compound, space group, theory, result
tetragonal ordered RhIn0.2Ga0.8, P4/mmm, r2SCAN, Rh 4d contribution to N(E_F) in states per eV per Rh atom 0.33; In 5s contribution to N(E_F) in states per eV per In atom 0.025; In 5p contribution to N(E_F) in states per eV per In atom 0.16; Ga 4s contribution to N(E_F) in states per eV per Ga atom 0.042; Ga 4p contribution to N(E_F) in states per eV per Ga atom 0.12
rhombohedral lead zinc telluride Pb3Zn2Te5, R3m, rVV10, min. optical phonon freq. at Γ (imag. as negative) 15.83 cm⁻¹